Computed values

WTlNaF6 in P-31c
functional: r²SCAN+U
net moment: 2.00 μB/formula unit

MnCo2Sn in Fm-3m
functional: DFT-LDA
net moment: 5.00 μB/formula unit

SnZr6Si2 in P21/m
functional: DFT (r2SCAN)
remark: the magnetic order is undecided
net moment: 0.08 μB/formula unit

C10H14CuN4O12 in P-1
functional: r²SCAN+rVV10
net moment: 1.00 μB/formula unit

FeCo4 in I4/m
functional: TASK
net moment: 10.07 μB/formula unit

chalcopyrite BeGeAs2
functional: DFT (r2SCAN)
net moment: 0.00 μB/formula unit

TlAg2Zr2 in I4/mmm
functional: DFT (r2SCAN)
net moment: 0.00 μB/formula unit

FeNb2 in I4/mmm
functional: hybrid DFT (HSE06)
net moment: 0.84 μB/formula unit

Ca2Pb in Pnma
functional: DFT (r2SCAN)
net moment: 0.00 μB/formula unit

Hf5SrBa4O15 in R-3m
functional: DFT (r2SCAN)
net moment: 0.00 μB/formula unit

WRe4C3 in P63/mmc
functional: DFT (r2SCAN)
net moment: 0.00 μB/formula unit

Cu2Ni3Ir in P-3m1
functional: DFT (PBEsol)
remark: another spin order may be lower
net moment: 1.45 μB/formula unit

TaAg2F8 in C2/m
functional: r²SCAN+rVV10
net moment: 1.00 μB/formula unit

AgBr2 in C2/m
functional: r²SCAN+D4
net moment: 0.00 μB/formula unit

PaAs2 in P4/nmm
functional: DFT (PBEsol)
net moment: 0.00 μB/formula unit

SnGeMnTe4 in Cm
functional: rev-vdW-DF2+SOC
remark: another spin order may be lower
net moment: 3.80 μB/formula unit

InRe3Y2 in P63/mmc
functional: DFT (r2SCAN)
net moment: 0.00 μB/formula unit

CaCuFeP2 in I-4m2
functional: DFT (PBEsol)
remark: not the ground state
net moment: 1.61 μB/formula unit

IrSb2O5 in Pc
functional: r²SCAN+rVV10
net moment: 0.00 μB/formula unit

Ga2Ru3As5 in I-43m
functional: r²SCAN+rVV10
net moment: 0.00 μB/formula unit

SiPN3 in P21
functional: DFT (r2SCAN)
net moment: 0.00 μB/formula unit

Ga8Co4Sc in I4/mmm
functional: DFT (r2SCAN)
net moment: 0.00 μB/formula unit

CuPt2 in Pnma
functional: r²SCAN+rVV10
net moment: 0.00 μB/formula unit

Cd2HgPt3 in Cmmm
functional: DFT (r2SCAN)
net moment: 0.00 μB/formula unit